Computed values

Within r2SCAN with HSE06 band edges, N replacing Se in BiRuSe (P2₁/c) is found to have a zero phonon line (hole capture at charge -1) of 0.65 eV, a relaxation energy (hole capture at charge -1) of 0.09 eV, an emission peak if radiative (hole capture at charge -1) of 0.56 eV and an emission width at 300 K (hole capture at charge -1) of 0.16 eV.
C on O's site in CaSe2O5 (Pbca) (site 8c at 0.21 0.21 0.01) was studied in r2SCAN with HSE06 band edges (remark: further charges may be stable), where its zero phonon line (electron capture at charge +1) equals 3.02 eV, its relaxation energy (electron capture at charge +1) equals 0.80 eV, its mean phonon energy (electron capture at charge +1) equals 94 meV, its emission peak if radiative (electron capture at charge +1) equals 2.23 eV and its emission width at 300 K (electron capture at charge +1) equals 0.66 eV.
Ni replacing Sn in CdSnSbP (Cc) was studied in r2SCAN+rVV10 with HSE06 band edges, where its zero phonon line (electron capture at charge 0) equals 0.31 eV, its relaxation energy (electron capture at charge 0) equals 0.09 eV, its emission peak if radiative (electron capture at charge 0) equals 0.22 eV and its emission width at 300 K (electron capture at charge 0) equals 0.16 eV.
The O vacancy in C₁₆H₁₅NO₃S₂ (P1̄) (on the 2i (0.31, 0.59, 0.28) site) was studied in r2SCAN+rVV10 with HSE06 band edges, where its zero phonon line (hole capture at charge -1) equals 2.87 eV, its relaxation energy (hole capture at charge -1) equals 1.26 eV, its mean phonon energy (hole capture at charge -1) equals 41 meV, its lower bound on the Huang Rhys factor (hole capture at charge -1) equals 30.5, its classical barrier to nonradiative capture (hole capture at charge -1) equals 0.52 eV and its emission peak if radiative (hole capture at charge -1) equals 1.61 eV.
Within r2SCAN with HSE06 band edges, Sb on the O site in Sr₃SbBO₃ (P6₃/mmc) is found to have a zero phonon line (hole capture at charge -1) of 1.92 eV, a relaxation energy (hole capture at charge -1) of 0.50 eV, a mean phonon energy (hole capture at charge -1) of 35 meV, a lower bound on the Huang Rhys factor (hole capture at charge -1) of 14.4, a classical barrier to nonradiative capture (hole capture at charge -1) of 1.01 eV and an emission peak if radiative (hole capture at charge -1) of 1.42 eV.
Within r2SCAN with HSE06 band edges, the Ga vacancy in zinc thiogallate (P4̄2m) (remark: further charges may be stable) is found to have a zero phonon line (electron capture at charge +1) of 1.74 eV, a relaxation energy (electron capture at charge +1) of 1.59 eV, a mean phonon energy (electron capture at charge +1) of 24 meV, a lower bound on the Huang Rhys factor (electron capture at charge +1) of 66.8 and a classical barrier to nonradiative capture (electron capture at charge +1) of 0.00 eV.
S replacing As in zinc monoarsenide (Pbca) was studied in r2SCAN with HSE06 band edges, where its zero phonon line (electron capture at charge 0) equals 0.51 eV, its relaxation energy (electron capture at charge 0) equals 0.40 eV, its mean phonon energy (electron capture at charge 0) equals 19 meV, its lower bound on the Huang Rhys factor (electron capture at charge 0) equals 20.6 and its classical barrier to nonradiative capture (electron capture at charge 0) equals 0.01 eV.
A Cu interstitial in Rb₃PdH₅ (P4/mbm) was studied in r2SCAN with HSE06 band edges, where its zero phonon line (hole capture at charge 0) equals 2.79 eV, its relaxation energy (hole capture at charge 0) equals 0.65 eV, its mean phonon energy (hole capture at charge 0) equals 123 meV, its classical barrier to nonradiative capture (hole capture at charge 0) equals 1.77 eV and its emission peak if radiative (hole capture at charge 0) equals 2.14 eV.
Within r2SCAN with HSE06 band edges, S replacing P in BaP₁₀ (Cmc2₁) (Wyckoff position 4a (0, 0.19, 0.58)) (remark: further charges may be stable) is found to have a zero phonon line (hole capture at charge -1) of 1.27 eV, a relaxation energy (hole capture at charge -1) of 0.37 eV, a mean phonon energy (hole capture at charge -1) of 18 meV, a lower bound on the Huang Rhys factor (hole capture at charge -1) of 20.6, a classical barrier to nonradiative capture (hole capture at charge -1) of 0.56 eV and an emission peak if radiative (hole capture at charge -1) of 0.91 eV.
Within r2SCAN with HSE06 band edges, Si replacing As in tilasite (CaMg(AsO₄)F) (remark: further charges may be stable) is found to have a zero phonon line (electron capture at charge 0) of 4.76 eV, a relaxation energy (electron capture at charge 0) of 1.39 eV, a mean phonon energy (electron capture at charge 0) of 62 meV, a lower bound on the Huang Rhys factor (electron capture at charge 0) of 22.4, a classical barrier to nonradiative capture (electron capture at charge 0) of 2.04 eV and an emission peak if radiative (electron capture at charge 0) of 3.37 eV.
Mn replacing Sn in Cu₂ZnSnSeS₃ (P1) was studied in r2SCAN with HSE06 band edges (remark: further charges may be stable), where its zero phonon line (hole capture at charge -1) equals 0.70 eV, its relaxation energy (hole capture at charge -1) equals 0.08 eV, its emission peak if radiative (hole capture at charge -1) equals 0.62 eV and its emission width at 300 K (hole capture at charge -1) equals 0.15 eV.
Mg on La's site in orthorhombic LaScO3 (Pnma) was studied in r2SCAN with HSE06 band edges, where its zero phonon line (electron capture at charge 0) equals 5.09 eV, its relaxation energy (electron capture at charge 0) equals 1.01 eV, its mean phonon energy (electron capture at charge 0) equals 52 meV, its lower bound on the Huang Rhys factor (electron capture at charge 0) equals 19.4, its classical barrier to nonradiative capture (electron capture at charge 0) equals 4.11 eV and its emission peak if radiative (electron capture at charge 0) equals 4.08 eV.
Interstitial Mg in gamma-magnesium orthogermanate was studied in r2SCAN with HSE06 band edges (remark: further charges may be stable), where its zero phonon line (hole capture at charge 0) equals 3.71 eV, its relaxation energy (hole capture at charge 0) equals 1.30 eV, its mean phonon energy (hole capture at charge 0) equals 61 meV, its lower bound on the Huang Rhys factor (hole capture at charge 0) equals 21.4, its classical barrier to nonradiative capture (hole capture at charge 0) equals 1.12 eV and its emission peak if radiative (hole capture at charge 0) equals 2.41 eV.
Within r2SCAN with HSE06 band edges, Al replacing Hf in HZO (P1̄) is found to have a zero phonon line (electron capture at charge 0) of 4.29 eV, a relaxation energy (electron capture at charge 0) of 1.21 eV, a mean phonon energy (electron capture at charge 0) of 53 meV, a lower bound on the Huang Rhys factor (electron capture at charge 0) of 23.0 and a classical barrier to nonradiative capture (electron capture at charge 0) of 1.94 eV.
F replacing S in molybdenite (molybdenum disulfide) (P6₃/mmc) was studied in HSE06 hybrid DFT (remark: The perfect crystal gains by a distortion that a defect or a carrier set off in another calculation, so it is probably unstable at 0 K, and these numbers are for the undistorted form), where its zero phonon line (electron capture at charge +1) equals 0.82 eV, its relaxation energy (electron capture at charge +1) equals 0.36 eV, its mean phonon energy (electron capture at charge +1) equals 23 meV, its lower bound on the Huang Rhys factor (electron capture at charge +1) equals 15.3, its classical barrier to nonradiative capture (electron capture at charge +1) equals 0.15 eV and its emission peak if radiative (electron capture at charge +1) equals 0.46 eV.
Within r2SCAN with HSE06 band edges, Si on B's site in Ba2Ca(BO3)2 (C2/m) is found to have a zero phonon line (hole capture at charge 0) of 3.59 eV, a relaxation energy (hole capture at charge 0) of 1.71 eV, a mean phonon energy (hole capture at charge 0) of 80 meV, a lower bound on the Huang Rhys factor (hole capture at charge 0) of 21.3, a classical barrier to nonradiative capture (hole capture at charge 0) of 0.52 eV and an emission peak if radiative (hole capture at charge 0) of 1.88 eV.
Sm on the Rb site in RbSmO₂ (R3̄m) was studied in r2SCAN with HSE06 band edges (remark: further charges may be stable), where its zero phonon line (hole capture at charge +1) equals 4.21 eV, its relaxation energy (hole capture at charge +1) equals 1.11 eV, its mean phonon energy (hole capture at charge +1) equals 39 meV, its lower bound on the Huang Rhys factor (hole capture at charge +1) equals 28.5, its classical barrier to nonradiative capture (hole capture at charge +1) equals 2.14 eV and its emission peak if radiative (hole capture at charge +1) equals 3.09 eV.
Within r2SCAN with HSE06 band edges, the Mg vacancy in MgBeSi₂P₄ (I4̄) (remark: further charges may be stable) is found to have a zero phonon line (electron capture at charge +2) of 1.07 eV, a relaxation energy (electron capture at charge +2) of 0.40 eV, a mean phonon energy (electron capture at charge +2) of 29 meV, a classical barrier to nonradiative capture (electron capture at charge +2) of 0.28 eV, an emission peak if radiative (electron capture at charge +2) of 0.67 eV and an emission width at 300 K (electron capture at charge +2) of 0.35 eV.
Cl on O's site in Ga(IO3)3 (P63) (site 6c at 0.05 0.22 0.89) was studied in r2SCAN with HSE06 band edges, where its zero phonon line (hole capture at charge 0) equals 2.86 eV, its relaxation energy (hole capture at charge 0) equals 1.45 eV, its mean phonon energy (hole capture at charge 0) equals 35 meV, its lower bound on the Huang Rhys factor (hole capture at charge 0) equals 40.9, its classical barrier to nonradiative capture (hole capture at charge 0) equals 0.34 eV and its emission peak if radiative (hole capture at charge 0) equals 1.41 eV.
Ti on Al's site in Al2O3 (Pbcn) was studied in r2SCAN with HSE06 band edges, where its zero phonon line (hole capture at charge 0) equals 4.18 eV, its relaxation energy (hole capture at charge 0) equals 1.11 eV, its mean phonon energy (hole capture at charge 0) equals 86 meV, its lower bound on the Huang Rhys factor (hole capture at charge 0) equals 12.9, its classical barrier to nonradiative capture (hole capture at charge 0) equals 2.13 eV and its emission peak if radiative (hole capture at charge 0) equals 3.07 eV.
Sn on Ge's site in Ag2SnGeS4 (Pmn21) was studied in r2SCAN with HSE06 band edges, where its zero phonon line (hole capture at charge -2) equals 1.57 eV, its relaxation energy (hole capture at charge -2) equals 0.73 eV, its mean phonon energy (hole capture at charge -2) equals 14 meV, its lower bound on the Huang Rhys factor (hole capture at charge -2) equals 52.4, its classical barrier to nonradiative capture (hole capture at charge -2) equals 0.24 eV and its emission peak if radiative (hole capture at charge -2) equals 0.84 eV.
Within r2SCAN+rVV10 with HSE06 band edges, interstitial S in LiTlS (P4/nmm) (remark: further charges may be stable) is found to have a zero phonon line (hole capture at charge -2) of 1.23 eV, a relaxation energy (hole capture at charge -2) of 0.43 eV, a mean phonon energy (hole capture at charge -2) of 32 meV, a classical barrier to nonradiative capture (hole capture at charge -2) of 0.36 eV, an emission peak if radiative (hole capture at charge -2) of 0.79 eV and an emission width at 300 K (hole capture at charge -2) of 0.37 eV.
Sm on K's site in K3(SeO4)F (I4/mcm) (site 8h at 0.19 0.69 0) was studied in r2SCAN with HSE06 band edges (remark: further charges may be stable), where its zero phonon line (hole capture at charge 0) equals 3.75 eV, its relaxation energy (hole capture at charge 0) equals 1.45 eV, its mean phonon energy (hole capture at charge 0) equals 49 meV, its lower bound on the Huang Rhys factor (hole capture at charge 0) equals 29.8, its classical barrier to nonradiative capture (hole capture at charge 0) equals 0.91 eV and its emission peak if radiative (hole capture at charge 0) equals 2.30 eV.
Within r2SCAN with HSE06 band edges, C replacing N in ZnAlON (Pmc2₁) is found to have a zero phonon line (hole capture at charge -1) of 1.85 eV, a relaxation energy (hole capture at charge -1) of 0.62 eV, a mean phonon energy (hole capture at charge -1) of 62 meV, a lower bound on the Huang Rhys factor (hole capture at charge -1) of 10.0, a classical barrier to nonradiative capture (hole capture at charge -1) of 0.60 eV and an emission peak if radiative (hole capture at charge -1) of 1.22 eV.